* BaFNaSe (P4/nmm): optB88-vdW electron band mass 0.32 m0